formula, space group, system, method, remark, result
K2NaMnCl6 (potassium sodium manganese chloride), I4/m, -, r²SCAN+U+rVV10, -, Curie point temperature 20 K; mean-field transition temperature TMF 25 K; Weiss constant θ 25 K; magnon bandwidth 4.6 meV; spin-wave stiffness 27 meV Å²; A_exch 0.17 pJ/m
Rh6Pt intermetallic, C2/m, -, HSE06 hybrid DFT, -, electronic DOS in a window of about ±0.2 eV centered on the Fermi energy 0.894 states/eV per atom
La2Cu2O5 (lanthanum copper oxide), Pbam, -, r2SCAN meta-GGA, -, principal component of the electric field gradient at the lanthanum site 13.2 ×10²¹ V/m²; La quadrupolar asymmetry parameter ηQ 0.28; magnitude of e²qQ/h at the La site 66.0 MHz; highest pure quadrupole resonance frequency of lanthanum 14.0 MHz; principal component of the electric field gradient at the copper site -5.87 ×10²¹ V/m²; Cu quadrupolar asymmetry parameter ηQ 0.18
TiPd2Sn intermetallic, I4/mmm, "(100) surface plane, 8.5 Å thick layer", TM, doubtful: it includes the strain energy of another functional's geometry, surface formation energy 1.9 J/m2
MnP2O8, C2/c, at 300 K, r²SCAN+U, -, median velocity of phonons carrying heat along the worst-conducting direction 2.6 km s⁻¹; median lifetime of phonons carrying heat along the worst-conducting direction 14 ps
MgIr2Sn2 intermetallic, P-3m1, (11-20)-plane biaxial strain: -1.5%, r²SCAN+rVV10, -, electronic DOS in a window of about ±0.2 eV centered on the Fermi energy 0.381 states/eV per atom
CoMnWO6 (cobalt manganese tungsten oxide), P-31c, -, r²SCAN+U, -, vibrational free energy at 50 K 74 meV/atom; vibrational free energy at 100 K 72 meV/atom; vibrational free energy at 200 K 65 meV/atom; vibrational free energy at 298 K 51 meV/atom; vibrational free energy at 600 K -27 meV/atom; vibrational free energy at 1000 K -185 meV/atom
ordered HfSnS2.5Se1.5, P3m1, "Al on the Sn site (next to 3 S and 3 Se), 1 out of 6", r²SCAN+D3(BJ), -, unit cell dimension a 3.660 angstrom; c-axis length 24.22 angstrom; average nearest-neighbor distance at the 6-coordinate dopant site 2.523 angstrom; ΔV_atom/V_atom -1.524 %
La2AsTe, R3m, -, r2SCAN meta-GGA, -, room-temperature resistivity 69 μΩ·cm
C6H4O4N2·2H2O, P-1, -, r²SCAN+rVV10, -, shortest H–O bond length 0.97 angstrom; shortest C–H bond length 1.08 angstrom; shortest C–O bond length 1.23 angstrom; shortest C–N bond length 1.33 angstrom
CsCl-type RuSi, Pm-3m, -1.2% uniaxial strain along [111], r2SCAN meta-GGA, -, minimum optical phonon frequency ω_min at the Γ point (imaginary modes negative) 225.4 1/cm
Ba3PtAu2Sb3 (barium platinum gold antimonide), R32, -, HSE03, -, minimum optical phonon frequency ω_min at the Γ point (imaginary modes negative) 48.61 1/cm
Sc4PbC2Bi, P-6m2, -, r2SCAN meta-GGA, -, ρλ product along the least favorable axis 176 ×10⁻¹⁶ Ω m²
lead orthoarsenate (Pb3(AsO4)2), P21/c, "temperature: 900, bands: hse06, carriers: electrons, doping: 19", r²SCAN's bands fitted to HSE06's (with spin-orbit coupling), -, E_CBM − E_VBM of the bands used (HSE06+SOC) 4.42 eV
GaAs on Ge(110) with Se incorporated on Ge sites at the interface, -, 1.46×10¹⁴ cm⁻², r2SCAN meta-GGA, -, ΔE_seg (bulk Ge → interface) -0.30 eV; band offset shift (GaAs − Ge) 0.39 eV
cubic Y2O3, Ia-3, As on O's site, HSE06 hybrid DFT, further charges may be stable, (+1/+3) level relative to the valence band maximum 2.10 eV; (+1/+3) level's depth below the conduction band minimum 3.56 eV; (−1/+1) level relative to the valence band maximum 3.45 eV; (−1/+1) level's depth below the conduction band minimum 2.20 eV